CaSb2 in #11 by MS0 => cell volume V 169.4 Å³, number of atoms in the cell 6
KIn2Sn3 in #164 by r2SCAN+rVV10 => conventional cell volume 178.4 Å³, number of formula units Z 1
W2MoO9 in #65 by PET-MAD-S 1.6 (machine-learned potential) => unit cell volume (Z = 2) 357.5 Å³
HfNb6C2N5 in #44 by PET-MAD-S 1.6 (machine-learned potential) => volume of the unit cell 312.9 Å³, number of atoms in the cell 28, volume per atom 11.18 Å³
BeSe2 in #58 by PBE0 => unit cell volume (Z = 2) 104.9 Å³, volume per atom 17.48 Å³
hcp Ru in P63/mmc by DFT (PBEsol) => cell volume V (2 atoms) 26.61 Å³
AgCrSSe in R3m by DFT (PBEsol) => cell volume V (hexagonal axes) 226.2 Å³, number of formula units Z 3, volume per atom 18.85 Å³
K2TeO4 in #64 by r2SCAN meta-GGA => unit-cell volume 415.2 Å³, number of atoms in the cell 28
SrNiO2 in #63 by rigid-ion Morse (force field) (remark: doubtful: it relaxed to a cell whose proportions differ from the given one's by over 8%) => cell volume V 235.6 Å³, number of atoms in the cell 16, volume per atom 14.72 Å³
Sc4HfN5 in #12 by r2SCAN meta-GGA => unit cell volume (20 atoms) 227.8 Å³
AgNiCl4 in #1 by r2SCAN+U => volume of the conventional unit cell 414.2 Å³, number of atoms in the cell 18, volume per atom 23.01 Å³
Sr2Zn3Ga5 in #115 by r2SCAN meta-GGA => volume of the conventional unit cell 203.7 Å³, number of formula units Z 1, volume per atom 20.37 Å³
Tl2ZnSe4 in #82 by r2SCAN+rVV10 => unit cell volume 386.0 Å³, number of formula units Z 2, volume per atom 27.57 Å³
ordered Ga0.75Al0.25P0.5As0.5 in #8 by r2SCAN meta-GGA => unit cell volume 344.5 Å³, number of atoms in the cell 16
LiBaBr3 in #11 by r2SCAN meta-GGA => cell volume V 305.9 Å³, number of formula units Z 2
CaMg9O10 in #47 by DFT (PBEsol) => unit cell volume (20 atoms) 196.4 Å³
Li4SrSb2 in #166 by r2SCAN meta-GGA => unit cell volume (hexagonal axes, 21 atoms) 488.5 Å³
Sc2PC in R-3m by N12 => cell volume (hexagonal axes) 175.1 Å³, number of formula units Z 3, volume per atom 14.59 Å³
Pb2ZrSnO6 in P4/mmm by DFT (PBE) => unit-cell volume 145.1 Å³, number of atoms in the cell 10, volume per atom 14.51 Å³
GaIn2SbAs2 in #119 by PBE+D4 => unit cell volume (12 atoms) 345.5 Å³
MgScPtRh in #216 by HSE06 hybrid DFT => unit cell volume 255.2 Å³, number of formula units Z 4
ordered Mg0.75Cd0.25S in #215 by vdW-DF3-opt2 => unit cell volume (8 atoms) 186.7 Å³
Ca7NdAl4Ta4O24 in #1 by r2SCAN+U => unit-cell volume (40 atoms) 447.2 Å³
Y8Te3 in #12 by PET-OMAD-S (machine-learned potential) => unit cell volume 2523 Å³, number of atoms in the cell 88, volume per atom 28.67 Å³